r2SCAN predicts that NaS2Sc [R3m] has a unit-cell volume (hexagonal axes, 12 atoms) of 245.0 Å³ and a volume per atom of 20.42 Å³.
SevenNet-l3i5 (machine-learned potential) predicts that LuO8ScTa2 [P2] has a unit-cell volume of 148.0 Å³ and a number of formula units Z of 1.